| Formula | Space group | Case | Functional | Remark | Lowest stable charge state [e] |
|---|---|---|---|---|---|
| CaF2 | Fm-3m | Y on Ca's site next to Y on Ca's site | HSE06 | the host may rearrange around Y_Ca–Y_Ca(-2); shallow levels aren't counted | -2 |